DFT results

Cu3SiTe4 in I-42m, (001) surface
functional: DFT (r2SCAN)
adsorption energy of intact NH$_{3}$ (r²SCAN): -0.42 eV

Sr$_{2}$Ag$_{2}$Al intermetallic in Immm, no. 71, (110) face
functional: DFT (r2SCAN)
adsorption energy of intact NH$_{3}$ (r²SCAN): -0.74 eV